Measurements on ZrSi2 (Cmcm) find a work function of 3.95 eV. We ran DFT (r2SCAN) on the (010) surface plane of C49 ZrSi2 and found that its work function is 4.21 eV.